Computed values

compound	symmetry	case	theory	remark	result	expt.
A-type lutetium oxide	-	-	r²SCAN	-	energy above hull (E_hull) 81 meV atom⁻¹; cohesive energy Ec 7.22 eV/atom; density 10.43 g/cc	Lu2O3 (Ia-3): density = 9.41 g/cm³
RuOsP₄(10-1)	P2/m	-	r2SCAN+rVV10	-	surface formation energy 2.37 J/m^2	-
BaInSn	P-6m2	-	r²SCAN	-	absolute value of eQV_zz/h at the indium nucleus 44.2 MHz; In NQR frequency ν_NQR (highest line) 7.37 MHz; main component Vzz of the EFG tensor at Sn -12.6 ×10²¹ V/m²; η of the EFG at Sn 0.00	-
HgZnF₅	C2/c	-	r²SCAN	-	ε2^inter(0.5 eV) 9.8; ε2^inter(0.75 eV) 4.3; ε2^inter(1 eV) 2.7; ε2^inter(1.25 eV) 2.5; ε2^inter(1.5 eV) 2.1; ε2^inter(2 eV) 1.6	-
AlPS2Se2	C2	-	PET-OMat-S+D3(BJ) (machine-learned potential)	-	Voigt–Reuss–Hill shear modulus 16.17 GPa; E_Hill 41.40 GPa; νH 0.280; isotropic aggregate VP 3.992 km/s; S-wave velocity of the polycrystalline material 2.206 km/s; θD^el 256.1 K	-
Mn₂Pd₅Pt	Pbam	-	r²SCAN	-	magnetization 0.96 T; P(EF) -27 %	-
Hf2VWNi2Si6	Cm	-	PBEsol	doubtful: the average over energy may be far from the value at the Fermi level itself, and can even change the other way	electronic density of states near the Fermi level (within about 0.4 eV) 0.508 states/eV per atom	-
Y₂NiB₄O₁₀	P2₁/c	T = 300 K	r2SCAN+U	-	cutoff frequency for 50% of the phonon heat transport 82 cm^-1; cutoff frequency for 90% of the phonon heat transport 221 cm^-1	-
La₂RhAl₃	R-3m	-	r²SCAN	-	bulk modulus K 85 GPa	-
MgCr₂(PO₄)₂	P-1	-	r2SCAN+U	-	E_form -2.46 eV/atom	-
ZrNi₆Al₆	Immm	-	r²SCAN	-	volume per atom 13.0 Å^3/atom	-
monoclinic potassium gadolinium tungstate	-	-	HSE06	-	calculated energy gap 5.23 eV	band gap = 4.3 eV (single crystal)